DFT results

formula  theory  remark  result
double-layer AgGaP2Se6  r2SCAN+rVV10  this method failed a lab check: work of separation  W_sep 0.262 J/m²
Fm-3m VH2(110) on P42/mnm GeO2(110)  r2SCAN+rVV10  this method failed a lab check: work of separation  ideal work of separation 1.86 J/m²
Zn3Mo2O9(001) (P21/m) covered by MoGe2(001) (Pnma)  r2SCAN+rVV10  this method failed a lab check: work of separation  ideal work of separation 1.15 J/m²
GaAs(111)B (F-43m) covered by Ag2BaSnSe4(010) (I222)  r2SCAN+rVV10  -  ideal work of separation 1.06 J/m²; minimum distance across the interface d_min 2.37 Å; interfacial dipole 0.11 eV
Ag(111) (Fm-3m) covered by FeNi(101) (P4/mmm)  r2SCAN+rVV10  -  ideal work of separation 2.82 J/m²; minimum distance across the interface d_min 2.51 Å; Φ(film) − Φ(substrate) 0.50 eV
MoO3(100) (Pnma) covered by Pd7Se2(10-1) (P21/c)  r2SCAN+rVV10  this method failed a lab check: work of separation  ideal work of separation 0.69 J/m²
CdCN2(01-12) (R-3m) covered by MoSe2(0001) (P63/mmc)  r2SCAN+rVV10  -  ideal work of separation 0.37 J/m²; minimum distance across the interface d_min 3.09 Å; interfacial dipole -0.20 eV
Au(001) on TiN(001) (rock salt structure)  r2SCAN+rVV10  -  ideal work of separation 1.74 J/m²; work of adhesion Wad (at most 2γ_metal) 1.74 J/m²; contact angle (CA) 75 degrees; separation between the metal and substrate slabs 2.63 Å
GdScO3(001) (Pnma) covered by LaRh(010) (Cmcm)  r2SCAN+rVV10  this method failed a lab check: work of separation  ideal work of separation 1.15 J/m²
Bi2Te2S(0001) (R-3m) covered by Cs2TeCl6(111) (Fm-3m)  r2SCAN+rVV10  -  ideal work of separation 0.197 J/m²; minimum distance across the interface d_min 3.77 Å; interfacial dipole -0.180 eV
Fm-3m LaH2(111) on Pm-3m RuAl(110)  r2SCAN+rVV10  -  ideal work of separation 2.62 J/m²; minimum distance across the interface d_min 1.70 Å; Φ(film) − Φ(substrate) -2.23 eV
P4/mbm Nb3Si2(100) on I-42d CuAlS2(101)  r2SCAN+rVV10  this method failed a lab check: work of separation  ideal work of separation 2.32 J/m²
ZnSiAs2(100) (I-42d) covered by MgMoN2(10-10) (P63/mmc)  r2SCAN+rVV10  -  ideal work of separation 1.19 J/m²; minimum distance across the interface d_min 2.59 Å; interfacial dipole -0.447 eV
BaCu4S3(011) (Cmcm) covered by KSmS2(10-14) (R-3m)  r2SCAN+rVV10  -  ideal work of separation 0.80 J/m²; minimum distance across the interface d_min 2.27 Å; interfacial dipole -0.93 eV
P-3m1 SrZn2As2(0001) on P63/m Si3N4(0001)  r2SCAN+rVV10  -  ideal work of separation 2.45 J/m²; minimum distance across the interface d_min 1.89 Å; interfacial dipole -1.60 eV
Ru(0001) (P63/mmc) covered by LaMg2(111) (Fd-3m)  r2SCAN+rVV10  -  ideal work of separation 3.43 J/m²; minimum distance across the interface d_min 2.43 Å; Φ(film) − Φ(substrate) -2.02 eV
MgO(100) (Fm-3m) covered by Ir(100) (Fm-3m)  r2SCAN+rVV10  this method failed a lab check: work of separation  ideal work of separation 1.09 J/m²
P63/mmc Ti2GaC(0001) on P63/mmc Ru(0001)  r2SCAN+rVV10  -  ideal work of separation 5.53 J/m²; minimum distance across the interface d_min 2.49 Å; Φ(film) − Φ(substrate) -0.346 eV
Cu2HgSiTe4(001) (I-42m) covered by CdGeAs2(101) (I-42d)  r2SCAN+rVV10  -  ideal work of separation 0.51 J/m²; minimum distance across the interface d_min 2.40 Å; interfacial dipole -0.10 eV
Ta2C(10-10) (P-3m1) covered by VP(10-10) (P63/mmc)  r2SCAN+rVV10  -  ideal work of separation 4.31 J/m²; minimum distance across the interface d_min 2.27 Å; Φ(film) − Φ(substrate) 0.54 eV
CaO(100) (Fm-3m) covered by CuTe(001) (Pmmn)  r2SCAN+rVV10  this method failed a lab check: work of separation  ideal work of separation 0.343 J/m²
Fm-3m Mg2Si(110) on Fm-3m RbI(110)  r2SCAN+rVV10  -  ideal work of separation 0.321 J/m²; minimum distance across the interface d_min 2.86 Å; interfacial dipole 1.73 eV
F-43m SiC(100) on Pa-3 RuSe2(100)  r2SCAN+rVV10  -  ideal work of separation 3.24 J/m²; minimum distance across the interface d_min 1.93 Å; interfacial dipole 1.59 eV
CaS(100) (Fm-3m) covered by ZnSe(100) (F-43m)  r2SCAN+rVV10  -  ideal work of separation 0.809 J/m²; minimum distance across the interface d_min 2.38 Å; interfacial dipole 1.30 eV